DFT results

At the r2SCAN meta-GGA level, YPd4Au3 in Pmma shows a G-modulus of 39 GPa and an elastic modulus of 107 GPa.